{"compound": "Li₂Pd₃B", "space_group": "P4₃32", "observed": "Debye temperature = 221 K (cubic P4_332, calorimetric)", "method": "r2SCAN+D4", "longitudinal speed of sound [km/s]": 4.85, "transverse speed of sound [km/s]": 2.10, "Debye temperature [K]": 298}